Computed values

[r2SCAN with HSE06 band edges] orthorhombic La3InO6 (Cmc2_1, No. 36), Ni atom occupying an In lattice site, growth conditions most conducive to defect formation: defect formation energy ΔHD,q (q = +3, EF = EV) = -1.27 eV, defect formation energy ΔHD,q (q = +2, EF = EV) = -1.29 eV, defect formation energy ΔHD,q (q = +1, EF = EV) = -0.67 eV, defect formation energy ΔHD,q (q = -1, EF = EV) = 3.02 eV, defect formation energy ΔHD,q (q = -2, EF = EV) = 6.38 eV, defect formation energy ΔHD,q (q = -3, EF = EV) = 10.61 eV
[r2SCAN with HSE06 band edges] Ca2Al2O5 (Fmmm), Ca vacancy, in the growth that favours it most (remark: further charges may be stable): defect formation energy ΔHD,q (q = +2, EF = EV) = 4.88 eV, defect formation energy ΔHD,q (q = -1, EF = EV) = 4.47 eV, defect formation energy ΔHD,q (q = -2, EF = EV) = 5.87 eV
[r2SCAN+rVV10 with HSE06 band edges] orthorhombic ScSbTe3 (Pnma, No. 62), vacancy on the Sb sublattice, growth conditions most conducive to defect formation: defect formation energy ΔHD,q (q = +1, EF = EV) = 0.94 eV, defect formation energy ΔHD,q (q = -1, EF = EV) = 1.41 eV, defect formation energy ΔHD,q (q = -3, EF = EV) = 2.49 eV
[r2SCAN with HSE06 band edges] half-Heusler yttrium platinum antimonide, vacancy on the Y sublattice, growth conditions most conducive to defect formation: defect formation energy ΔHD,q (q = 0, EF = EV) = 2.21 eV, defect formation energy ΔHD,q (q = -1, EF = EV) = 2.23 eV, defect formation energy ΔHD,q (q = -2, EF = EV) = 2.27 eV, defect formation energy ΔHD,q (q = -3, EF = EV) = 2.38 eV